{"formula": "Mg2HfO4", "sg": "C2/m, No. 12", "xc": "PET-OMAD-S (machine-learned potential)", "lowest optical phonon at the zone centre (negative if imaginary) [cm⁻¹]": 133.4, "mean linear thermal expansion coefficient at 300 K [10⁻⁶/K]": 7.747, "mean Grüneisen parameter at 300 K": 1.278, "heat capacity at constant pressure at 300 K [J/(mol K)]": 133.07, "entropy at 298.15 K [J/(mol K)]": 125.86}
{"formula": "Nb", "sg": "Fddd, No. 70", "xc": "PBEsol+DMFT", "electronic heat capacity coefficient γ [mJ/(mol K²)]": 3.168, "expt.": "Nb (bcc, Im-3m): Sommerfeld coefficient = 7.79 mJ/(mol K²)"}
{"formula": "BaLaBS4", "sg": "P21/m, No. 11", "xc": "r2SCAN", "isochoric heat capacity (50 K) [J/(mol K)]": 46.2, "isochoric heat capacity (100 K) [J/(mol K)]": 91.0, "isochoric heat capacity (200 K) [J/(mol K)]": 133.7, "isochoric heat capacity (298 K) [J/(mol K)]": 151.9, "isochoric heat capacity (600 K) [J/(mol K)]": 168.0, "isochoric heat capacity (1000 K) [J/(mol K)]": 172.2}
{"formula": "Ca2AlWO6", "sg": "P21/c, No. 14", "xc": "r²SCAN+U", "isochoric heat capacity (50 K) [J/(mol K)]": 20, "isochoric heat capacity (100 K) [J/(mol K)]": 71, "isochoric heat capacity (200 K) [J/(mol K)]": 148, "isochoric heat capacity (298 K) [J/(mol K)]": 189, "isochoric heat capacity (600 K) [J/(mol K)]": 230, "isochoric heat capacity (1000 K) [J/(mol K)]": 242}